Computed values

According to PBEsol, ordered Rb0.5Li0.5Cl0.5Br0.5 in R3m has a unit cell volume (hexagonal axes, 12 atoms) of 321.3 Å³.